r2SCAN+D3(BJ) run on VBr₃ in C2/m, constrained to the VCl₃ lattice finished: spin polarization near EF = 100 %, highest spin moment of any atom = 1.871 μ_B
r2SCAN meta-GGA run on K₂TaRuO₆ in Fm3̄m (remark: not the ground state) finished: spin polarization near EF = 51.36 %, highest spin moment of any atom = 1.858 μ_B